monoclinic In₃AuSn (#8) by PET-OMat-S (machine-learned potential) (remark: doubtful) -> unit cell volume 263.8 Å³, number of atoms in the cell 10, volume per atom 26.38 Å³
orthorhombic Ca₃AlAs₃ (#62) by DFT-r2SCAN -> unit cell volume 688.5 Å³, number of atoms in the cell 28